Q: What does HSE06 give for Ba5SnS6 (C2/m)?
A: The high-frequency dielectric constant is 5.11, the refraction index is 2.26, the n_max − n_min is 0.006, the below-gap reflectance is 0.149 and the optical polarizability is 51.8 Å³ per formula unit.

Q: What does r2SCAN+rVV10 and HSE06 give for C10H8CoN6O4S2 (P-1, triclinic)?
A: The high-frequency dielectric constant is 3.42, the lattice contribution to the permittivity ε_latt is 1.59, the refraction index is 1.85, the n_max − n_min is 0.357, the below-gap reflectance is 0.089 and the optical polarizability is 35.9 Å³ per formula unit.

Task: estimate the HSE06 result for scandium tribromide (R-3, rhombohedral).
Answer: high-frequency dielectric constant 3.70, refraction index 1.92, n_max − n_min 0.139, below-gap reflectance 0.100 and optical polarizability 13.5 Å³ per formula unit

Task: estimate the r²SCAN result for CuMg14AlO16 (Pmmm, orthorhombic).
Answer: high-frequency dielectric constant 3.20, lattice contribution to the permittivity ε_latt 18.7, refraction index 1.79, n_max − n_min 0.027, below-gap reflectance 0.080 and optical polarizability 30.0 Å³ per formula unit

Q: What does HSE06 give for SVPO (C2/m, monoclinic)?
A: The high-frequency dielectric constant is 4.06, the refraction index is 2.01, the n_max − n_min is 0.156, the below-gap reflectance is 0.113 and the optical polarizability is 14.7 Å³ per formula unit.

Q: What does HSE06 give for Ca2ZrVO6 (P21/c)?
A: The high-frequency dielectric constant is 4.73, the refraction index is 2.17, the n_max − n_min is 0.055, the below-gap reflectance is 0.137 and the optical polarizability is 15.7 Å³ per formula unit.

Task: estimate the r²SCAN result for CaAg5SbO6 (P-31c, trigonal).
Answer: high-frequency dielectric constant 6.05, lattice contribution to the permittivity ε_latt 5.16, refraction index 2.46, n_max − n_min 0.045, below-gap reflectance 0.178 and optical polarizability 28.0 Å³ per formula unit

Task: estimate the r2SCAN and r2SCAN+rVV10 result for Ge2O3 (R-3, rhombohedral).
Answer: high-frequency dielectric constant 4.06, lattice contribution to the permittivity ε_latt 5.98, refraction index 2.01, n_max − n_min 0.094, below-gap reflectance 0.113 and optical polarizability 7.96 Å³ per formula unit

Q: What does r2SCAN+U and HSE06 give for CaMn2F10 (C2, monoclinic) (remark: has imaginary modes)?
A: The high-frequency dielectric constant is 2.31, the refraction index is 1.52, the n_max − n_min is 0.015, the below-gap reflectance is 0.043, the optical polarizability is 13.6 Å³ per formula unit and the highest longitudinal-optic (LO) polar mode frequency is 783 cm^-1.

In the lab, HfTiO4 (orthorhombic, Pbcn) shows a refractive index of 2.2 (film, at 550 nm, annealed, XPS Hf:Ti 0.38:0.62).
Q: What does HSE06 give for hafnium titanate (P21212, orthorhombic)?
A: The high-frequency dielectric constant is 5.00, the refraction index is 2.24, the n_max − n_min is 0.100, the below-gap reflectance is 0.146 and the optical polarizability is 9.20 Å³ per formula unit.

Q: What does HSE06 give for barium tin hydroxide (P21/c, monoclinic)?
A: The high-frequency dielectric constant is 2.71, the refraction index is 1.65, the n_max − n_min is 0.016, the below-gap reflectance is 0.060 and the optical polarizability is 12.6 Å³ per formula unit.

Q: What does r2SCANh give for Tb2Sn2O7 (Fd-3m)?
A: The high-frequency dielectric constant is 3.87, the minimum optical phonon frequency at q = 0 is 62 cm^-1 and the maximum zone-center phonon frequency with LO-TO splitting is 760 cm^-1.